{"formula": "tetragonal Mg-Rh-Ag compound Mg5RhAg", "sg": "P4/mmm", "xc": "r2SCAN", "volume of the unit cell [Å³]": 137.5, "number of atoms in the cell": 7}
{"formula": "tetragonal W-Sn-Bi compound W23Sn3Bi3", "sg": "P4/nmm", "xc": "r2SCAN+rVV10", "volume of the unit cell [Å³]": 1093, "number of formula units Z": 2, "volume per atom [Å³]": 18.85}
{"formula": "cubic Ti-Rh-Pd compound Ti6RhPd", "sg": "Pm-3", "xc": "OFR2", "volume of the unit cell [Å³]": 124.8, "number of atoms in the cell": 8}
{"formula": "Zn5S2Se2Te", "sg": "R3m", "xc": "LDA", "volume of the unit cell (hexagonal axes) [Å³]": 647.4, "number of formula units Z": 3}
{"formula": "BAl7P8", "sg": "R3m", "xc": "PET-MAD-S 1.6 (machine-learned potential)", "volume of the unit cell (hexagonal axes, 48 atoms) [Å³]": 933.5}
{"formula": "PdGa5Al3O14", "sg": "P1", "xc": "r2SCAN", "volume of the unit cell (Z = 1) [Å³]": 216.9}
{"formula": "rhombohedral Ti-W-Mn compound Ti2W13Mn", "sg": "R-3m", "xc": "r2SCAN", "volume of the unit cell (hexagonal axes) [Å³]": 749.3, "number of atoms in the cell": 48}
{"formula": "Sr2TiSnO6", "sg": "P4/mmm", "xc": "PBE", "volume of the unit cell [Å³]": 130.7, "number of atoms in the cell": 10}
{"formula": "niccolite (NiAs)", "xc": "PBE", "volume of the unit cell [Å³]": 58.22, "number of formula units Z": 2}
{"formula": "orthorhombic Rb4Mg2SnSi (rubidium magnesium tin silicide)", "sg": "Amm2", "xc": "mBEEF", "volume of the unit cell [Å³]": 658.7, "number of formula units Z": 2}
{"formula": "monoclinic SnGa2O4Cl2", "sg": "C2/m", "xc": "r2SCAN+rVV10", "volume of the unit cell [Å³]": 271.6, "number of atoms in the cell": 18}
{"formula": "rhombohedral ScAlB2O6", "sg": "R-3", "xc": "r2SCAN", "volume of the unit cell (hexagonal axes, Z = 3) [Å³]": 267.3}